DFT results

Q: What does OFR2 give for orthorhombic C1 N1 Zr4 (Cmmm)?
A: The volume of the conventional unit cell is 197.0 Å³, the number of atoms in the cell is 12 and the volume per atom is 16.42 Å³.

Task: estimate the rev-vdW-DF2 result for tetragonal B2 C2 La1 (I4/mcm).
Answer: unit cell volume (20 atoms) 230.3 Å³

Q: What does r²SCAN give for tetragonal Ir5 Pd1 (P4/mmm)?
A: The cell volume (Z = 1) is 86.40 Å³ and the volume per atom is 14.40 Å³.

Task: estimate the r²SCAN+U result for orthorhombic Bi1 Fe1 O6 Pb1 Ti1 (Imm2).
Answer: unit cell volume (20 atoms) 267.2 Å³ and volume per atom 13.36 Å³

Q: What does r²SCAN give for monoclinic Pd8 Sn3 (C2/m)?
A: The cell volume V is 357.5 Å³ and the number of formula units Z is 2.

Q: What does PET-OMat-S (machine-learned potential) give for tetragonal Hf1 S4 Ti1 (P4̄m2)?
A: The unit cell volume is 117.3 Å³, the number of formula units Z is 1 and the volume per atom is 19.55 Å³.

Q: What does PBE+U give for Sr4MnWO8 (Cmmm)?
A: The unit cell volume is 421.4 Å³ and the number of formula units Z is 2.

Task: estimate the r²SCAN+rVV10 result for KAu8Ga14 (I4/mmm).
Answer: cell volume V (Z = 2) 888.7 Å³

Q: What does PBEsol give for hexagonal germania (GeO₂) (P6₄22)?
A: The unit cell volume is 150.5 Å³ and the number of formula units Z is 3.

Task: estimate the r²SCAN result for triclinic Cs1 Pt8 Si8 (P1̄).
Answer: unit cell volume 325.7 Å³ and number of atoms in the cell 17

Task: estimate the PBEsol result for tetragonal Nb2 Ru1 (I4/mmm).
Answer: unit cell volume (Z = 2) 97.10 Å³

Q: What does r²SCAN give for trigonal Nb1 S1 Te2 Y2 (P3̄m1)?
A: The volume of the unit cell is 145.4 Å³ and the number of atoms in the cell is 6.

Q: What does MACE-MPA-0 (machine-learned potential) give for 2H-AgNiO2 (P63/mmc)?
A: The unit cell volume is 94.83 Å³ and the number of atoms in the cell is 8.

Q: What does HSE06 give for rhombohedral Cs2 Hg1 Rb2 Sb2 (R3̄m)?
A: The unit cell volume (hexagonal axes) is 1125 Å³ and the number of formula units Z is 3.

Q: What does rigid-ion Morse (force field) give for hexagonal Mg2 O8 Zr3 (P6₃mc)?
A: The unit-cell volume (26 atoms) is 331.6 Å³.

Q: What does PET-OMat-S (machine-learned potential) give for tetragonal Ge2 Ru2 Th1 (I4/mmm)?
A: The unit-cell volume (10 atoms) is 185.0 Å³.